Y4RhTe2Se in P2/m by r2SCAN+rVV10 -> ε2^inter(0.5 eV) 37, ε2^inter(0.75 eV) 23, ε2^inter(1 eV) 9.1, ε2^inter(1.25 eV) 4.5, ε2^inter(1.5 eV) 3.6, ε2^inter(2 eV) 5.0
V5Cr3 in P4/mmm, +2% uniaxial strain along [110] by DFT (r2SCAN) -> calculated band gap 0.00 eV
Mg14NiCu in Amm2 by DFT (r2SCAN) -> Ni 3d PDOS at EF (states/eV/Ni atom) 0.46, Cu 3d PDOS at EF (states/eV/Cu atom) 0.048
Sn2TeSe6 in C2/m, interstitial Se by r2SCAN+rVV10 with HSE06 band edges (remark: further charges may be stable) -> (2+/0) CTL above the VBM 0.29 eV, (2+/0) CTL below the CBM 0.30 eV
Hf2TaFe8Al in P-4m2, (211) surface by DFT (r2SCAN) -> surface energy σ 2.56 J m⁻²
Sr3Co2O5Br2 in Cmce by HSE06+D3 -> V/N 15.9 Å³/atom
Bi2Se3(0001) with a NiS(02-21) overlayer by r2SCAN+rVV10 with HSE06 band edges (remark: this method failed a lab check: a barrier's change between two metals on one substrate) -> p-type barrier height 0.94 eV
Na2P2S6 in P2_1/m by DFT (r2SCAN) -> mh at 5° to the (100) plane normal 2.1 mₑ, mh* (∥ b) 3.2 mₑ, m* of holes at 5° from the c-axis 3.8 mₑ
SrCa8As6 in R-3, evaluated at temperature T = 600 K by r2SCAN+rVV10 -> phononic part of the thermal conductivity for heat flow along the crystallographic a axis 1.1 W/mK, lattice thermal conductivity along the b axis 1.1 W/mK, LTC along the c-axis 1.2 W/mK
PdAgAu2(111) slab in P4/mmm, terminated by PdAgAu2 over PdAgAu2 by DFT (r2SCAN) -> work function Φ 4.94 eV
LaZrSbO6 in P-31c by DFT (r2SCAN) -> number of 5d electrons per lanthanum atom in filled states 1.0, normalized first moment of the occupied La 5d projected density of states about the VBM -2.22 eV, number of 4f electrons per lanthanum atom in filled states 0.2, normalized first moment of the occupied La 4f projected density of states about the VBM -1.19 eV, number of 4d electrons per zirconium atom in filled states 1.7, normalized first moment of the occupied Zr 4d projected density of states about the VBM -2.58 eV
PbYAgF6 in P-31c by DFT (r2SCAN) -> mh (∥ ab) 8.6 mₑ, hole effective mass along [001] 7.2 mₑ